| compound | space group | functional | remark | total spin moment per formula unit [μB] |
|---|---|---|---|---|
| Pt$_{2}$GaSi | P2$_{1}$/m, #11 | DFT (r2SCAN) | - | 0.00 |
| TiP$_{2}$O$_{6}$ | R$\bar{3}$, #148 | DFT (r2SCAN) | - | 0.00 |
| Ti3Co3BeSi2 | P-62m | DFT (PBE) | - | 1.31 |
| MnPt$_{5}$ | C2/m, #12 | DFT (r2SCAN) | not the ground state | 4.72 |
| TaNb$_{2}$Se$_{4}$S$_{2}$ | Cm, #8 | r2SCAN+rVV10 | - | 0.00 |
| Ti5Ge | P-1 | DFT (r2SCAN) | - | 0.14 |
| Mn$_{6}$As$_{2}$Te$_{3}$ | Cmme, #67 | r2SCAN+rVV10 | - | 0.00 |
| Hf$_{5}$Co$_{4}$Zn | P4/mmm, #123 | hybrid DFT (HSE06) | other calculations of this phase find no net moment | 4.00 |